formula & symmetry & theory & result \\
\hline
VTaC2 & P-6m2 & MS2 & volume of the conventional unit cell 40.03 Å³; number of atoms in the cell 4; volume per atom 10.01 Å³ \\
MnInAl & Pmmm & PBEsol & volume of the conventional unit cell (Z = 2) 107.7 Å³; volume per atom 17.95 Å³ \\
NbCoSi & Imma & r2SCAN & unit cell volume (12 atoms) 153.6 Å³ \\
Ca3Pd4Sb2 & C2/m & r2SCAN & cell volume V (Z = 2) 407.3 Å³ \\
Hg2SiSe4 & I-42m & r²SCAN+rVV10 & unit-cell volume (14 atoms) 383.0 Å³ \\
ZrRuPo & F-43m & r2SCAN & unit cell volume (Z = 4) 264.8 Å³; volume per atom 22.07 Å³ \\
GaB2F7 & C2 & r²SCAN+rVV10 & conventional cell volume (20 atoms) 275.6 Å³; volume per atom 13.78 Å³ \\
Cu3Mg(OH)6Cl2 & P-3m1 & r²SCAN+D4 & unit cell volume 190.8 Å³; number of formula units Z 1; volume per atom 10.60 Å³ \\